crystal  symmetry  functional  result
Ga3Al3P4Sb2  P3m1, No. 156  Hartree-Fock  unit cell volume 289.8 Å³; number of formula units Z 1; volume per atom 24.15 Å³
Nb2CrRu intermetallic  Fm-3m, No. 225  TM  unit cell volume (Z = 4) 241.9 Å³
iridium oxide IrO2  Pa-3, No. 205  DFT-PBEsol  unit cell volume 115.0 Å³; number of atoms in the cell 12
Pa2NiSbP  P63/mmc, No. 194  DFT-r2SCAN  unit cell volume (Z = 2) 213.9 Å³
La3FeRu2Co6  C2/m  DFT-HSE06  unit cell volume (24 atoms) 471.1 Å³
HfAu2Mg intermetallic  P4/mmm, No. 123  SevenNet-l3i5 (machine-learned potential)  unit cell volume (Z = 1) 75.95 Å³
molybdenum osmium boride Mo2OsB2  Pnnm, No. 58  DFT-r2SCAN  unit cell volume 221.8 Å³; number of formula units Z 4
Ta2Pt2In  I4/mmm  DFT-r2SCAN  unit cell volume 178.3 Å³; number of formula units Z 2